Calculated properties

## Li2TiS3 (C2/m)
r²SCAN+rVV10 results
magnetic moment per formula unit: 0.00 μB

## SrZn2 (Imma)
DFT (PBEsol) results
magnetic moment: 0.00 μB/formula unit

## Sr6Pb2TeBr14 (Cm)
HSE06+D3 results
magnetic moment per formula unit: 0.00 μB

## Li2PbF4 (I-42m)
DFT (r2SCAN) results
total spin moment per formula unit: 0.00 μB

## Ba2Gd2Co6Si6I (I4/mmm)
DFT (r2SCAN) results
total magnetic moment: 0.00 μB per formula unit

## CuPt2ScO6 (Cmmm)
DFT (r2SCAN) results
remark: the magnetic order is undecided
net magnetic moment: 0.00 μB per formula unit

## HgIn32Sn8S31 (P1)
DFT (r2SCAN) results
total magnetic moment: 0.00 μB/formula unit

## Th3C2As (P-3m1)
DFT (r2SCAN) results
total spin moment: 0.00 μB/formula unit

## Ni5Ga3Ge2 (Cmcm)
DFT (PBE) results
total spin moment per formula unit: 0.00 μB

## MnSnO4 (Cmmm)
LDA+U results
remark: other calculations of this phase find no net moment
magnetic moment: 3.00 μB per formula unit

## MnScTiO5 (P4mm)
r²SCAN+U results
remark: the magnetic order is undecided
magnetic moment per formula unit: 4.0 μB

## TeO2 (P-421m)
r²SCAN+D4 results
net moment m per formula unit: 0.00 μB

## Mn4Pt15Ga (P4/mmm)
DFT (r2SCAN) results
total magnetic moment: 18.36 μB per formula unit

## Rb2HgS2 (C2/m)
r²SCAN+rVV10 results
magnetic moment: 0.00 μB/formula unit

## Mg30CdZnO32 (P4/mmm)
DFT (r2SCAN) results
total magnetic moment: 0.00 μB per formula unit

## cubic perovskite caesium magnesium fluoride
r²SCAN+rVV10 results
net moment: 0.00 μB/formula unit

## La3SbO3F3 (R3m)
r²SCAN+rVV10 results
total magnetic moment: 0.00 μB/formula unit

## Gd2Os2I (P-6m2)
DFT (r2SCAN) results
remark: the magnetic order is undecided
total spin moment: 15.08 μB/formula unit

## GePH2 (C2)
DFT (r2SCAN) results
magnetic moment: 0.00 μB/formula unit

## Pd5Se4 (I4/m)
DFT-LDA results
magnetic moment: 0.00 μB/formula unit

## Mn3Ta2O8 (I41/a)
DFT (PBE) results
total spin moment per formula unit: 2.50 μB

## CaMo2O4 (I41/amd)
PBEsol+U+SOC results
net moment m per formula unit: 0.00 μB

## InSiSe3 (P-31m)
hybrid DFT (HSE06) results
magnetic moment per formula unit: 0.00 μB

## As2PoTe2 (Pnma)
r²SCAN+rVV10 results
magnetic moment per formula unit: 0.00 μB

## aluminum oxide hydroxide (I4/m)
DFT (r2SCAN) results
magnetic moment: 0.00 μB per formula unit

## Cr2VN3 (R-3m)
DFT (PBE) results
net magnetic moment: 0.00 μB/formula unit

## HfZrV2Se2Te6 (Pm)
hybrid DFT (HSE06) results
remark: another spin order may be lower
magnetic moment: 3.81 μB/formula unit

## Sc3VO6 (R3)
DFT (r2SCAN) results
remark: another spin order may be lower
magnetic moment: 2.0 μB/formula unit

## InAl2AsP2 (Cmc21)
HSEsol results
magnetic moment: 0.00 μB per formula unit

## Sr2CoTeO6 (I4/m)
DFT (PBE) results
remark: another spin order may be lower
magnetic moment: 3.00 μB per formula unit

## PdPt2Si6 (I4/mmm)
DFT (r2SCAN) results
total magnetic moment: 0.00 μB per formula unit

## C15 ZrCr2 (Fd-3m)
RPBE results
total spin moment: 0.00 μB/formula unit